First-principles data

Task: estimate the r2SCAN+D3(BJ) result for monoclinic C₁₈H₁₄N₂S₄ [P2₁/c] (-1% biaxial strain in the (100) plane).
Answer: longest S–neighbour distance in the first coordination sphere 1.742 Å